Simulation summary

Within r²SCAN, Hf6MnAl2 [P-62m] is found to have a plasma frequency of 2.12 eV, a rms Fermi velocity of 1.89 ×10⁵ m/s, a resistivity times mean free path of 23.1 ×10⁻¹⁶ Ω m², a lowest plasma frequency of 1.71 eV, a highest plasma frequency of 2.75 eV and a resistivity times mean free path along best axis of 16.5 ×10⁻¹⁶ Ω m².
Zr2AuZn2 [P4/mbm] was studied in r²SCAN, where its plasma frequency equals 2.71 eV, its rms Fermi velocity equals 3.00 ×10⁵ m/s, its resistivity times mean free path equals 21.6 ×10⁻¹⁶ Ω m², its lowest plasma frequency equals 2.09 eV, its highest plasma frequency equals 3.64 eV and its resistivity times mean free path along best axis equals 12.4 ×10⁻¹⁶ Ω m².
Within r²SCAN, Zn2AgMgSr [Imm2] is found to have a plasma frequency of 5.94 eV, a rms Fermi velocity of 7.55 ×10⁵ m/s, a resistivity times mean free path of 11.3 ×10⁻¹⁶ Ω m², a lowest plasma frequency of 5.54 eV, a highest plasma frequency of 6.19 eV and a resistivity times mean free path along best axis of 9.99 ×10⁻¹⁶ Ω m².
Within r²SCAN, SrNi6Cu6 [Immm] is found to have a plasma frequency of 3.65 eV, a rms Fermi velocity of 3.22 ×10⁵ m/s, a resistivity times mean free path of 12.8 ×10⁻¹⁶ Ω m², a lowest plasma frequency of 2.83 eV, a highest plasma frequency of 4.10 eV and a resistivity times mean free path along best axis of 10.2 ×10⁻¹⁶ Ω m².
Sr3NiAg [C2/m] was studied in r²SCAN, where its plasma frequency equals 2.43 eV, its rms Fermi velocity equals 3.30 ×10⁵ m/s, its resistivity times mean free path equals 31.2 ×10⁻¹⁶ Ω m², its lowest plasma frequency equals 2.05 eV, its highest plasma frequency equals 2.99 eV and its resistivity times mean free path along best axis equals 23.0 ×10⁻¹⁶ Ω m².
InZn2Pd4Zr [P4/mmm] was studied in r²SCAN, where its plasma frequency equals 5.28 eV, its rms Fermi velocity equals 6.38 ×10⁵ m/s, its resistivity times mean free path equals 12.1 ×10⁻¹⁶ Ω m², its lowest plasma frequency equals 4.02 eV, its highest plasma frequency equals 5.80 eV and its resistivity times mean free path along best axis equals 10.5 ×10⁻¹⁶ Ω m².
YPd3Ga4 [P4/mmm] was studied in r²SCAN, where its plasma frequency equals 6.34 eV, its rms Fermi velocity equals 7.84 ×10⁵ m/s, its resistivity times mean free path equals 9.98 ×10⁻¹⁶ Ω m², its lowest plasma frequency equals 5.01 eV, its highest plasma frequency equals 6.91 eV and its resistivity times mean free path along best axis equals 8.48 ×10⁻¹⁶ Ω m².
Au5Rb2Cs5 [C2/m] was studied in r²SCAN, where its plasma frequency equals 1.62 eV, its rms Fermi velocity equals 2.74 ×10⁵ m/s, its resistivity times mean free path equals 54.2 ×10⁻¹⁶ Ω m², its lowest plasma frequency equals 1.19 eV, its highest plasma frequency equals 2.09 eV and its resistivity times mean free path along best axis equals 33.9 ×10⁻¹⁶ Ω m².
Within r²SCAN, PaCo6Si4 [P-6m2] is found to have a plasma frequency of 1.94 eV, a rms Fermi velocity of 2.11 ×10⁵ m/s, a resistivity times mean free path of 29.3 ×10⁻¹⁶ Ω m², a lowest plasma frequency of 1.60 eV, a highest plasma frequency of 2.48 eV and a resistivity times mean free path along best axis of 18.5 ×10⁻¹⁶ Ω m².
Within r²SCAN, Zr6SbN [R-3] is found to have a plasma frequency of 2.01 eV, a rms Fermi velocity of 2.10 ×10⁵ m/s, a resistivity times mean free path of 27.2 ×10⁻¹⁶ Ω m², a lowest plasma frequency of 1.84 eV, a highest plasma frequency of 2.31 eV and a resistivity times mean free path along best axis of 21.3 ×10⁻¹⁶ Ω m².
Within r²SCAN, HgPdIr2O6 [Cmmm] is found to have a plasma frequency of 2.23 eV, a rms Fermi velocity of 2.16 ×10⁵ m/s, a resistivity times mean free path of 23.8 ×10⁻¹⁶ Ω m², a lowest plasma frequency of 1.67 eV, a highest plasma frequency of 2.74 eV and a resistivity times mean free path along best axis of 17.9 ×10⁻¹⁶ Ω m².
Ag12La [I4/mmm] was studied in r²SCAN, where its plasma frequency equals 4.25 eV, its rms Fermi velocity equals 6.48 ×10⁵ m/s, its resistivity times mean free path equals 18.8 ×10⁻¹⁶ Ω m², its lowest plasma frequency equals 3.48 eV, its highest plasma frequency equals 4.59 eV and its resistivity times mean free path along best axis equals 16.5 ×10⁻¹⁶ Ω m².
Within r²SCAN, Co4CaAs12 [Im-3] is found to have a plasma frequency of 2.03 eV, a rms Fermi velocity of 2.90 ×10⁵ m/s, a resistivity times mean free path of 38.8 ×10⁻¹⁶ Ω m² and a spin polarisation of current of 97 %.
Within r²SCAN, ZnTi2Se4 [Fd-3m] is found to have a plasma frequency of 1.20 eV, a rms Fermi velocity of 1.59 ×10⁵ m/s, a resistivity times mean free path of 58.2 ×10⁻¹⁶ Ω m² and a spin polarisation of current of 93 %.
Within r2SCAN+U+rVV10, FeCu2Br6 [C2/c] is found to have a plasma frequency of 0.53 eV, a rms Fermi velocity of 1.10 ×10⁵ m/s, a resistivity times mean free path of 215 ×10⁻¹⁶ Ω m², a lowest plasma frequency of 0.23 eV, a highest plasma frequency of 0.86 eV and a resistivity times mean free path along best axis of 89.1 ×10⁻¹⁶ Ω m².
Within r²SCAN, Ga8Rh2Co [C2/m] is found to have a plasma frequency of 4.42 eV, a rms Fermi velocity of 5.68 ×10⁵ m/s, a resistivity times mean free path of 15.1 ×10⁻¹⁶ Ω m², a lowest plasma frequency of 3.46 eV, a highest plasma frequency of 5.47 eV and a resistivity times mean free path along best axis of 10.2 ×10⁻¹⁶ Ω m².
Within r²SCAN, AuBaGe [P6_3/mmc] is found to have a plasma frequency of 4.33 eV, a rms Fermi velocity of 5.16 ×10⁵ m/s, a resistivity times mean free path of 16.3 ×10⁻¹⁶ Ω m², a lowest plasma frequency of 1.61 eV, a highest plasma frequency of 5.18 eV and a resistivity times mean free path along best axis of 11.9 ×10⁻¹⁶ Ω m².
RhRu5Ta2 [Pbam] was studied in r²SCAN, where its plasma frequency equals 5.91 eV, its rms Fermi velocity equals 4.45 ×10⁵ m/s, its resistivity times mean free path equals 6.89 ×10⁻¹⁶ Ω m², its lowest plasma frequency equals 5.55 eV, its highest plasma frequency equals 6.43 eV and its resistivity times mean free path along best axis equals 5.84 ×10⁻¹⁶ Ω m².
Within r²SCAN, Ga4Ag8Mg [C2/m] is found to have a plasma frequency of 6.16 eV, a rms Fermi velocity of 9.62 ×10⁵ m/s, a resistivity times mean free path of 13.4 ×10⁻¹⁶ Ω m², a lowest plasma frequency of 5.91 eV, a highest plasma frequency of 6.30 eV and a resistivity times mean free path along best axis of 12.8 ×10⁻¹⁶ Ω m².
Within r2SCAN+rVV10, Ba4PI2Br [P2/m] is found to have a plasma frequency of 2.73 eV, a rms Fermi velocity of 5.06 ×10⁵ m/s, a resistivity times mean free path of 36.1 ×10⁻¹⁶ Ω m², a lowest plasma frequency of 2.53 eV, a highest plasma frequency of 2.96 eV and a resistivity times mean free path along best axis of 30.5 ×10⁻¹⁶ Ω m².
Within r²SCAN, AlMnZr2 [P4/mmm] is found to have a plasma frequency of 2.93 eV, a rms Fermi velocity of 3.41 ×10⁵ m/s, a resistivity times mean free path of 21.7 ×10⁻¹⁶ Ω m², a lowest plasma frequency of 1.90 eV, a highest plasma frequency of 3.33 eV and a resistivity times mean free path along best axis of 16.8 ×10⁻¹⁶ Ω m².
Co2Mn5Cr [I4/mmm] was studied in r²SCAN, where its plasma frequency equals 2.73 eV, its rms Fermi velocity equals 3.14 ×10⁵ m/s, its resistivity times mean free path equals 22.3 ×10⁻¹⁶ Ω m², its lowest plasma frequency equals 2.71 eV, its highest plasma frequency equals 2.74 eV and its resistivity times mean free path along best axis equals 22.0 ×10⁻¹⁶ Ω m².
SnIn2Pd8 [Immm] was studied in r²SCAN, where its plasma frequency equals 5.50 eV, its rms Fermi velocity equals 7.94 ×10⁵ m/s, its resistivity times mean free path equals 13.2 ×10⁻¹⁶ Ω m², its lowest plasma frequency equals 5.14 eV, its highest plasma frequency equals 6.13 eV and its resistivity times mean free path along best axis equals 10.9 ×10⁻¹⁶ Ω m².
Within r²SCAN, ScZrTi2N4 [P2/m] is found to have a plasma frequency of 5.94 eV, a rms Fermi velocity of 6.24 ×10⁵ m/s, a resistivity times mean free path of 9.19 ×10⁻¹⁶ Ω m², a lowest plasma frequency of 5.86 eV, a highest plasma frequency of 6.00 eV and a resistivity times mean free path along best axis of 8.98 ×10⁻¹⁶ Ω m².
Within r²SCAN, MgFe2B4 [Immm] is found to have a plasma frequency of 2.53 eV, a rms Fermi velocity of 2.83 ×10⁵ m/s, a resistivity times mean free path of 24.2 ×10⁻¹⁶ Ω m², a lowest plasma frequency of 1.25 eV, a highest plasma frequency of 3.15 eV and a resistivity times mean free path along best axis of 16.4 ×10⁻¹⁶ Ω m².
Within r²SCAN, AlZn2Ca5 [I4/mcm] is found to have a plasma frequency of 3.03 eV, a rms Fermi velocity of 3.90 ×10⁵ m/s, a resistivity times mean free path of 22.3 ×10⁻¹⁶ Ω m², a lowest plasma frequency of 2.51 eV, a highest plasma frequency of 3.25 eV and a resistivity times mean free path along best axis of 19.3 ×10⁻¹⁶ Ω m².
Ag5Pd6Ca [Immm] was studied in r²SCAN, where its plasma frequency equals 4.75 eV, its rms Fermi velocity equals 6.15 ×10⁵ m/s, its resistivity times mean free path equals 15.2 ×10⁻¹⁶ Ω m², its lowest plasma frequency equals 4.58 eV, its highest plasma frequency equals 4.93 eV and its resistivity times mean free path along best axis equals 13.9 ×10⁻¹⁶ Ω m².
Within r²SCAN, SnGaSc4N2 [P-6m2] is found to have a plasma frequency of 3.89 eV, a rms Fermi velocity of 4.67 ×10⁵ m/s, a resistivity times mean free path of 15.9 ×10⁻¹⁶ Ω m², a lowest plasma frequency of 1.68 eV, a highest plasma frequency of 4.62 eV and a resistivity times mean free path along best axis of 11.6 ×10⁻¹⁶ Ω m².
Within r²SCAN, Fe5Ti6Ge [Immm] is found to have a plasma frequency of 3.50 eV, a rms Fermi velocity of 3.87 ×10⁵ m/s, a resistivity times mean free path of 16.9 ×10⁻¹⁶ Ω m², a lowest plasma frequency of 3.22 eV, a highest plasma frequency of 3.81 eV and a resistivity times mean free path along best axis of 14.5 ×10⁻¹⁶ Ω m².
Within r²SCAN, InMgAg2S4 [I-4] is found to have a plasma frequency of 1.85 eV, a rms Fermi velocity of 1.85 ×10⁵ m/s, a resistivity times mean free path of 29.9 ×10⁻¹⁶ Ω m², a lowest plasma frequency of 1.83 eV, a highest plasma frequency of 1.91 eV and a resistivity times mean free path along best axis of 28.5 ×10⁻¹⁶ Ω m².
Within r²SCAN, GaZn2ZrHf [Amm2] is found to have a plasma frequency of 3.38 eV, a rms Fermi velocity of 4.31 ×10⁵ m/s, a resistivity times mean free path of 19.5 ×10⁻¹⁶ Ω m², a lowest plasma frequency of 3.11 eV, a highest plasma frequency of 3.85 eV and a resistivity times mean free path along best axis of 15.1 ×10⁻¹⁶ Ω m².
ZnCoMn [I4mm] was studied in r²SCAN, where its plasma frequency equals 5.43 eV, its rms Fermi velocity equals 5.65 ×10⁵ m/s, its resistivity times mean free path equals 11.3 ×10⁻¹⁶ Ω m², its lowest plasma frequency equals 5.38 eV, its highest plasma frequency equals 5.51 eV and its resistivity times mean free path along best axis equals 10.4 ×10⁻¹⁶ Ω m².